[GFN1-xTB (tight binding)] tetragonal Al₂PAs [P4̄m2]: cell volume = 85.80 Å³, number of atoms in the cell = 4
[r2SCAN+rVV10] trigonal ZrHgHSCl [P3m1]: cell volume V = 99.40 Å³, number of atoms in the cell = 5
[rigid-ion Morse (force field)] zinc-blende ZnO: unit-cell volume (Z = 4) = 93.24 Å³
[HSE06+D3] monoclinic AlGaInTe₃ [Cm]: unit cell volume = 789.8 Å³, number of atoms in the cell = 24
[r2SCAN meta-GGA] cubic LaO [I4̄3m]: volume of the conventional unit cell = 417.7 Å³, number of atoms in the cell = 16
[DFT (PBEsol)] V3Cu2 [I4/mmm]: unit cell volume = 123.3 Å³, number of formula units Z = 2
[r2SCAN+SOC] trigonal IrSr₆O [P3̄1m]: conventional cell volume = 322.3 Å³, number of formula units Z = 1, volume per atom = 40.29 Å³
[r2SCAN meta-GGA] ScAg2Al3 [P6/mmm]: conventional cell volume = 107.0 Å³, number of formula units Z = 1
[r2SCAN meta-GGA] rhombohedral AlCo₅Si₂ [R3̄m]: conventional cell volume (hexagonal axes, Z = 3) = 257.3 Å³
[vdW-DF2] BaAl4Se7 [Pc]: volume of the unit cell (24 atoms) = 694.3 Å³
[r2SCAN meta-GGA] rhombohedral CuIr [R3̄m]: volume of the unit cell (hexagonal axes) = 78.97 Å³, number of formula units Z = 3
[DFT (PBEsol)] Ta2Ir3Co3 [P-6m2]: cell volume (8 atoms) = 106.8 Å³
[SG4] Cd4PbS4Se [R3m]: conventional cell volume (hexagonal axes, 30 atoms) = 816.3 Å³
[r2SCAN meta-GGA] Ag3VO4 [Pmn21]: unit cell volume = 234.7 Å³, number of formula units Z = 2
[r2SCAN meta-GGA] orthorhombic Al₂In₂PSb₃ [Pmm2]: cell volume V (8 atoms) = 237.0 Å³
[r2SCAN meta-GGA] orthorhombic In₈AuAg₃ [Ibam]: unit-cell volume (48 atoms) = 1076 Å³
[r2SCAN meta-GGA] orthorhombic CoMoVTi [Imm2]: unit-cell volume (Z = 2) = 107.8 Å³
[DFT-LDA] rhombohedral Pb₂SSe [R3̄m]: unit cell volume (hexagonal axes) = 315.9 Å³, number of formula units Z = 3, volume per atom = 26.32 Å³
[r2SCAN meta-GGA] orthorhombic CuY₂LiGe₂ [Pmmn]: cell volume = 233.9 Å³, number of atoms in the cell = 12
[r2SCAN meta-GGA] hexagonal MoMn₃N₄ [P6₃/mmc]: unit cell volume (16 atoms) = 153.6 Å³
[r2SCAN+rVV10] AlNbRu2Co2 [Imm2]: unit cell volume (Z = 2) = 161.1 Å³
[r2SCAN meta-GGA] Zr4In3C6 [P63/mmc]: volume of the conventional unit cell = 375.7 Å³, number of atoms in the cell = 26
[r2SCAN+rVV10] monoclinic SnCdAg₂Se₃S [Cm]: cell volume (16 atoms) = 425.9 Å³, volume per atom = 26.62 Å³
[rVV10] hexagonal Mo₂PtReS₈ [P6̄m2]: volume of the unit cell (12 atoms) = 227.3 Å³